r²SCAN+SOC run on MgCa₃O₄ in Cmmm, p-type conduction finished: highest power factor over relaxation time (300 K) = 18 ×10¹⁰ W/(m K² s), highest power factor over relaxation time (600 K) = 49 ×10¹⁰ W/(m K² s), highest power factor over relaxation time (900 K) = 72 ×10¹⁰ W/(m K² s)
HSE06+SOC run on SiAsTe3 in R-3, holes finished: highest power factor over relaxation time (300 K) = 12 ×10¹⁰ W/(m K² s), highest power factor over relaxation time (600 K) = 26 ×10¹⁰ W/(m K² s), highest power factor over relaxation time (900 K) = 40 ×10¹⁰ W/(m K² s)
r²SCAN+SOC run on Ba2ZnSbN in P21/m, electrons (remark: The undoped crystal's own electrons and holes change the coefficient by 10 μV/K or more up to 10¹⁸ per cm³ at 600 K and up to 10¹⁹ at 900 K, and the second set's often at heavier doping and lower temperature too. Those values, of which some even have their sign reversed, hang on the gap, and on giving electrons and holes the same relaxation time. r2SCAN usually makes a gap too narrow. HSE06 gives these bands a gap of 0.96 eV) finished: highest power factor over relaxation time (300 K) = 13 ×10¹⁰ W/(m K² s), highest power factor over relaxation time (600 K) = 29 ×10¹⁰ W/(m K² s), highest power factor over relaxation time (900 K) = 43 ×10¹⁰ W/(m K² s)
r²SCAN+SOC run on La₄Ge₃ in I-43d, p-type conduction (remark: The undoped crystal's own electrons and holes change the coefficient by 10 μV/K or more up to 10¹⁹ per cm³ at 300 K, up to 10²⁰ at 600 K and up to 10²⁰ at 900 K, and the second set's often at heavier doping and lower temperature too. Those values, of which some even have their sign reversed, hang on the overlap, and on giving electrons and holes the same relaxation time. r2SCAN can close a real gap. HSE06 gives these bands no gap) finished: highest power factor over relaxation time (300 K) = 5.5 ×10¹⁰ W/(m K² s), highest power factor over relaxation time (600 K) = 13 ×10¹⁰ W/(m K² s), highest power factor over relaxation time (900 K) = 18 ×10¹⁰ W/(m K² s)
r²SCAN+SOC run on KTaB2O6 in Pmn21, holes finished: highest power factor over relaxation time (300 K) = 18 ×10¹⁰ W/(m K² s), highest power factor over relaxation time (600 K) = 28 ×10¹⁰ W/(m K² s), highest power factor over relaxation time (900 K) = 32 ×10¹⁰ W/(m K² s)
HSE06+SOC run on Sr3W2O9 in R-3c, electrons (remark: The electrons are so heavy that they may hop rather than move in bands, which the calculation assumes) finished: highest power factor over relaxation time (300 K) = 12 ×10¹⁰ W/(m K² s), highest power factor over relaxation time (600 K) = 12 ×10¹⁰ W/(m K² s), highest power factor over relaxation time (900 K) = 13 ×10¹⁰ W/(m K² s)
HSE06+SOC run on Bi2Pt2O7 in Fd-3m, electrons finished: highest power factor over relaxation time (300 K) = 28 ×10¹⁰ W/(m K² s), highest power factor over relaxation time (600 K) = 36 ×10¹⁰ W/(m K² s), highest power factor over relaxation time (900 K) = 39 ×10¹⁰ W/(m K² s)
HSE06+SOC run on LaGeBO5 in P31, holes finished: highest power factor over relaxation time (300 K) = 17 ×10¹⁰ W/(m K² s), highest power factor over relaxation time (600 K) = 21 ×10¹⁰ W/(m K² s), highest power factor over relaxation time (900 K) = 22 ×10¹⁰ W/(m K² s)
r²SCAN+SOC run on ZnCdSe₂ in P-4m2, n-type carriers finished: highest power factor over relaxation time (300 K) = 1.3 ×10¹⁰ W/(m K² s), highest power factor over relaxation time (600 K) = 3.6 ×10¹⁰ W/(m K² s), highest power factor over relaxation time (900 K) = 6.5 ×10¹⁰ W/(m K² s)
r²SCAN+SOC run on SrZnPF in P4/nmm, holes (remark: The undoped crystal's own electrons and holes change the coefficient by 10 μV/K or more up to 10¹⁸ per cm³ at 900 K, and the second set's often at heavier doping and lower temperature too. Those values hang on the gap, and on giving electrons and holes the same relaxation time. r2SCAN usually makes a gap too narrow. HSE06 gives these bands a gap of 1.69 eV) finished: highest power factor over relaxation time (300 K) = 28 ×10¹⁰ W/(m K² s), highest power factor over relaxation time (600 K) = 53 ×10¹⁰ W/(m K² s), highest power factor over relaxation time (900 K) = 73 ×10¹⁰ W/(m K² s)
HSE06+SOC run on AgAlP2Se6 in C2, holes finished: highest power factor over relaxation time (with a coefficient of at least 100 microvolt per K, 300 K) = 5.2 ×10¹⁰ W/(m K² s)
HSE06+SOC run on Al₂MgCa₄Si₃O₁₄ in P1, p-type conduction (remark: The holes are so heavy that they may hop rather than move in bands, which the calculation assumes) finished: highest power factor over relaxation time (300 K) = 8.1 ×10¹⁰ W/(m K² s), highest power factor over relaxation time (600 K) = 9.3 ×10¹⁰ W/(m K² s), highest power factor over relaxation time (900 K) = 9.4 ×10¹⁰ W/(m K² s)
r²SCAN+SOC run on Sn₂Sr₃O₇ in I4/mmm, n-type carriers finished: highest power factor over relaxation time (300 K) = 2.5 ×10¹⁰ W/(m K² s), highest power factor over relaxation time (600 K) = 6.9 ×10¹⁰ W/(m K² s), highest power factor over relaxation time (900 K) = 12 ×10¹⁰ W/(m K² s)
HSE06+SOC run on Y₇LaO₁₂ in C2/c, p-type conduction finished: highest power factor over relaxation time (300 K) = 13 ×10¹⁰ W/(m K² s), highest power factor over relaxation time (600 K) = 16 ×10¹⁰ W/(m K² s), highest power factor over relaxation time (900 K) = 17 ×10¹⁰ W/(m K² s)
HSE06+SOC run on CuLa₃SiSe₇ in P6₃, n-type carriers finished: highest power factor over relaxation time (300 K) = 6.1 ×10¹⁰ W/(m K² s), highest power factor over relaxation time (600 K) = 12 ×10¹⁰ W/(m K² s), highest power factor over relaxation time (900 K) = 16 ×10¹⁰ W/(m K² s)
r²SCAN+SOC run on MgCuYTe₃ in P2₁/m, n-type carriers (remark: The undoped crystal's own electrons and holes change the coefficient by 10 μV/K or more up to 10¹⁸ per cm³ at 600 K and up to 10¹⁹ at 900 K, and the second set's often at heavier doping and lower temperature too. Those values hang on the gap, and on giving electrons and holes the same relaxation time. r2SCAN usually makes a gap too narrow. HSE06 gives these bands a gap of 0.88 eV) finished: highest power factor over relaxation time (300 K) = 4.2 ×10¹⁰ W/(m K² s), highest power factor over relaxation time (600 K) = 12 ×10¹⁰ W/(m K² s), highest power factor over relaxation time (900 K) = 22 ×10¹⁰ W/(m K² s)